Calculations on CuBe30BSe32 (P-42m) with HSE06 hybrid DFT yield a theoretical energy gap of 3.00 eV.

With GW (G0W0 from r2SCAN), we obtain for Te$_{3}$SeO$_{8}$ (P$\bar{1}$) a theoretical energy gap of 4.43 eV.

Calculations on Nb$_{5}$Ag (Cmmm) with HSE06 hybrid DFT yield a theoretical energy gap of 0.00 eV.

With HSE06 hybrid DFT, we obtain for FrAsH (C2/m) a theoretical energy gap of 1.04 eV.